{"formula": "LiSnRuO₄", "sg": "Imma, #74", "xc": "DFT-r2SCAN", "Ru local moment [μB]": 0.17}
{"formula": "Na₃PdO₄", "sg": "P2/c, #13", "xc": "DFT-r2SCAN", "Pd local moment [μB]": 0.26}